Computed values

In₂GaN₃ (space group P4̄m2, No. 115) | GFN1-xTB (tight binding) | unit cell volume: 187.5 Å³ | number of formula units Z: 2
SrIn₂Sn₂ (space group I4/mmm, No. 139) | DFT-r2SCAN | unit cell volume: 307.9 Å³ | number of atoms in the cell: 10